DFT results

1. MgZn2S3 (100) (Cmc21, #36): HSE06, as a correction to r2SCAN+rVV10 surface IP (HSE06, most stable facet) 7.09 eV, surface EA (HSE06) 3.20 eV